We ran DFT (r2SCAN) on the 121Sb Mössbauer spectrum of MoSb2Se (P21/c) and found that its average Mössbauer isomer shift (IS) referenced to InSb is -1.57 mm/s.